First-principles data

formula; space group; case; theory; remark; result
Bi3GaS6; Cmc21; (110) surface, ending in S over Bi, from the bulk band edges; r2SCAN+rVV10; -; surface ionization energy 6.10 eV
Ti3AlC2; P63/mmc; at 600 K; DFT (r2SCAN); -; "median speed (heat carriers along the worst direction) 2.4 km/s; median lifetime (heat carriers along the worst direction) 6.1 ps"
monoclinic YAl7N8; Cm; -; DFT (r2SCAN); -; "powder d 3.33 pm/V; largest d with pump and harmonic polarised alike 5.20 pm/V; Miller ratio 0.070 pm/V"
cubic Mg16TaAl12; I-43m; -; DFT (r2SCAN); -; "absorption of a small sphere in water (400 to 700 nm) 6.9 μm²/μm³; absorption of a small sphere in water (700 to 1350 nm) 2.1 μm²/μm³"
rhombohedral Co3IrGeSi3; R3; -; DFT (PBEsol); -; lowest optical phonon at the zone centre (negative if imaginary) 136.4 cm⁻¹
orthorhombic Ba2In2Si3O10S; Pca21; -; an estimate of Ce³⁺'s light (r2SCAN+U ΔSCF and a learned potential's force constants); -; "estimated Stokes shift of Ce³⁺ 0.20 eV; estimated width of each of Ce³⁺'s two emission bands at 300 K 182 meV"
trigonal ordered W0.5Mo0.5Te1.5Se0.5; P3m1; at 300 kelvin; r2SCAN+rVV10; -; "median speed (heat carriers along the best direction) 2.0 km/s; median lifetime (heat carriers along the best direction) 47 ps"
Ag2CdO4; I41/a; Co on Cd's site; r2SCAN with HSE06 band edges; further charges may be stable; "transition level above valence band (+1/0) 1.34 eV; transition level below conduction band (+1/0) 0.82 eV"
tetragonal CeNi2As2; I4/mmm; -; DFT (r2SCAN); -; "band centre from the Fermi level (filled shells, As 4s) -12.11 eV; electrons per atom (filled shells, As 4p) 3.6; band centre from the Fermi level (filled shells, As 4p) -4.47 eV"
Pd3Pb2Sb; P63/mmc; (11-20) surface; r2SCAN+rVV10; -; surface energy 1.08 J/m2
NaCaCdInBr6; R3; -; DFT (r2SCAN); -; "lowest optical phonon at the zone centre (negative if imaginary) 37.61 cm⁻¹; mean electronic relative permittivity 3.583; long-wavelength refractive index (mean over directions) 1.893; birefringence (extraordinary less ordinary index) -0.041"
trigonal ordered Hf0.5Ti0.5SeTe; P-3m1; -; LDA (VWN); doubtful; density of states within about 0.2 eV of the Fermi level 0.475 states/eV per atom